| formula | space group | system | theory | remark | result |
|---|---|---|---|---|---|
| C15H30InN3O3S3 | P-1 | at 1.5 GPa | LDA | doubtful | hole mass (harmonic mean over directions) 4.978 m_e |
| strontium titanium zirconium oxide Sr3Ti2ZrO9 | P-3m1 | - | PBEsol | doubtful | hole mass (harmonic mean over directions) 1.175 m_e |
| Cu2TiSe2Te | Imm2 | -1.5% (001) biaxial strain | SCAN+rVV10 | doubtful | hole mass (harmonic mean over directions) 0.578 m_e |
| barium cadmium tin selenide BaCdSn2Se4 | C2/m | - | r2SCAN | - | hole mass (harmonic mean over directions) 0.439 m_e |
| Cs2LiCoC6N6 | Fm-3m | - | r2SCAN | - | hole mass (harmonic mean over directions) 3.651 m_e |
| In3Y4BN8 | P3m1 | at 5 GPa | HLE17 | doubtful | hole mass (harmonic mean over directions) 0.401 m_e |
| sodium hafnium oxide Na2Hf2O5 | C2/m | - | r²SCAN+D3(BJ)-ATM | doubtful | hole mass (harmonic mean over directions) 3.507 m_e |
| C2Cl4 | P21/c | at 2 GPa | rev-vdW-DF2 | - | hole mass (harmonic mean over directions) 2.095 m_e |
| NaScTe2 | P63/mmc | - | PBEsol | - | hole mass (harmonic mean over directions) 0.258 m_e; shear modulus (Hill average) 16.68 GPa; Young's modulus (Hill average) 43.27 GPa; elastic constant C11 68.10 GPa; elastic constant C12 21.69 GPa |
| Cs2TaSBr5 | I4mm | - | HSE06 | doubtful | hole mass (harmonic mean over directions) 1.718 m_e |
| BaMgOS | P63mc | - | PBEsol+U+D4 | - | hole mass (harmonic mean over directions) 2.744 m_e; shear modulus (Hill average) 25.19 GPa; Young's modulus (Hill average) 66.34 GPa; elastic constant C11 95.30 GPa; elastic constant C12 49.86 GPa |
| BaCaCdPAs | Cmc21 | - | PBEsol | - | hole mass (harmonic mean over directions) 0.285 m_e; shear modulus (Hill average) 29.08 GPa; Young's modulus (Hill average) 72.29 GPa; Poisson's ratio (Hill average) 0.243; longitudinal speed of sound in a polycrystal 4.168 km/s |
| lithium metathioborate | I-42d | - | PBEsol | - | hole mass (harmonic mean over directions) 0.475 m_e; shear modulus (Hill average) 37.45 GPa; Young's modulus (Hill average) 95.91 GPa; elastic constant C11 137.5 GPa; elastic constant C12 32.52 GPa; elastic constant C13 59.82 GPa |
| ordered MgSnP1.5As0.5 | C2 | - | LDA | - | hole mass (harmonic mean over directions) 0.230 m_e |
| CTe2 | P42/mnm | - | rVV10 | - | hole mass (harmonic mean over directions) 0.431 m_e |
| MgTiP2O8 | C2/m | - | PBEsol | doubtful | hole mass (harmonic mean over directions) 2.384 m_e |
| naphthalene (C10H8) | - | at 1 GPa | r²SCAN+rVV10 | - | hole mass (harmonic mean over directions) 1.890 m_e |
| BaSrMg2O8 | C2 | 1 + 1 superlattice | HSE06 | - | hole mass (harmonic mean over directions) 2.159 m_e |
| Cs2CaTeS | Ima2 | - | OFR2 | - | hole mass (harmonic mean over directions) 1.108 m_e |
| SrAlGeH | P3m1 | ε_biax = +2% in the (10-10) plane, all other strains zero | MS2 | - | hole mass (harmonic mean over directions) 0.246 m_e; energy relative to the unstrained cell 5.369 meV/atom; mean in-plane stress, positive in tension 2.311 GPa |
| MnB2GeO6 | R-3 | ferromagnetically ordered | mTASK | doubtful | hole mass (harmonic mean over directions) 3.128 m_e |
| InGeSbI6 | P312 | - | r²SCAN+SOC | - | hole mass (harmonic mean over directions) 0.294 m_e |
| rubidium yttrium thallium selenide RbY2TlSe4 | P-6m2 | - | rMS-RPBEl | - | hole mass (harmonic mean over directions) 0.805 m_e |
| ScSbO4 | C2/m | - | r2SCAN | doubtful | hole mass (harmonic mean over directions) 4.389 m_e |